Simulation summary

At the DFT-r2SCAN level, LiCuTe (P4/nmm) shows an electronic dielectric permittivity ε_el (r2SCAN meta-GGA) of 8.78.
At the DFT-r2SCAN level, F1 P1 Zn2 (P2₁) shows an electronic dielectric permittivity ε_el (r2SCAN meta-GGA) of 6.77.
According to DFT-r2SCAN, arsenious oxide (Fdd2) has an electronic dielectric permittivity ε_el (r2SCAN meta-GGA) of 3.75.
At the DFT-r2SCAN level, Hg2 I2 Te2 Zn1 (P1) shows an electronic dielectric permittivity ε_el (r2SCAN meta-GGA) of 6.90.